Computed values

GGA-PBE gives Si3Ge5 [Amm2] a cell volume V of 358.5 Å³ and a number of atoms in the cell of 16.
PET-OMAD-S (machine-learned potential) predicts that CdSiP2 [I-42d] has a cell volume V (16 atoms) of 334.7 Å³ and a volume per atom of 20.92 Å³.
GGA-PBEsol predicts that Cr3Au [Pm-3n] has a cell volume V of 101.3 Å³ and a number of atoms in the cell of 8.
PET-OMat-S (machine-learned potential) predicts that Ga2InB3N6 [P3m1] has a cell volume V (Z = 1) of 112.7 Å³.
r²SCAN predicts that TiVC2 [P63/mmc] has a cell volume V of 76.00 Å³ and a number of formula units Z of 2.
r²SCAN gives Na4Ta3NbO12 [Im-3m] a cell volume V of 491.3 Å³ and a number of atoms in the cell of 40.
PBE+D3(BJ) predicts that Au4NF [P-43m] has a cell volume V of 112.5 Å³, a number of formula units Z of 1 and a volume per atom of 18.74 Å³.
r²SCAN predicts that Al2GeO5 [Pnnm] has a cell volume V (32 atoms) of 361.6 Å³.